Computed values

Crystal & Space group & Theory & Result \\
\hline
Mg1 O2 Zn1 & R$\bar{3}$m & LDA & unit-cell volume (hexagonal axes, 12 atoms) 110.5 Å³ \\
Bi1 Br6 Cs1 Li2 & R$\bar{3}$ & PBEsol & cell volume (hexagonal axes, 30 atoms) 1073 Å³; volume per atom 35.78 Å³ \\
Ba2 La2 S5 & C2/m & PBE & unit-cell volume 596.2 Å³; number of atoms in the cell 18 \\
Cr1 Ir1 & P4/mmm & PET-OMat-S (machine-learned potential) & unit cell volume (2 atoms) 26.29 Å³; volume per atom 13.15 Å³ \\
In1 Ti1 & Pm$\bar{3}$m & PBEsol & unit cell volume (Z = 1) 37.14 Å³; volume per atom 18.57 Å³ \\
GdVO4 & I41/amd & r2SCAN+rVV10 & volume of the unit cell 326.9 Å³; number of formula units Z 4 \\
Ag2 Fe1 Ni8 & C2/m & PBEsol & unit cell volume (22 atoms) 255.1 Å³; volume per atom 11.60 Å³ \\
Hf1 O6 Pb2 Zr1 & I4mm & SevenNet-0 (machine-learned potential) & unit cell volume 297.6 Å³; number of formula units Z 2; volume per atom 14.88 Å³ \\
Al2 Ga5 In1 Te8 & P3m1 & LDA & unit cell volume 473.1 Å³; number of formula units Z 1; volume per atom 29.57 Å³ \\
Al3 As1 In4 Sb6 & R3m & SCAN+rVV10 & unit cell volume (hexagonal axes) 1308 Å³; number of formula units Z 3; volume per atom 31.13 Å³ \\
La1 Sb1 Sc1 & P4/nmm & r2SCAN+rVV10 & cell volume V 170.2 Å³; number of atoms in the cell 6 \\
SrZrO3 & R-3c & PBEsol & volume of the unit cell (hexagonal axes, 30 atoms) 413.4 Å³; volume per atom 13.78 Å³ \\
Al1 Cu1 Ni1 Zr1 & F$\bar{4}$3m & EAM (force field) & cell volume V 239.8 Å³; number of atoms in the cell 16 \\
Sn & Pm-3m & PBEsol & conventional cell volume (1 atom) 27.72 Å³ \\
GaAl4P2As3 & I-4m2 & r2SCAN & unit-cell volume 437.4 Å³; number of formula units Z 2; volume per atom 21.87 Å³ \\
Ge1 O8 Si2 Sn1 & P2/m & LDA & unit cell volume 108.9 Å³; number of formula units Z 1 \\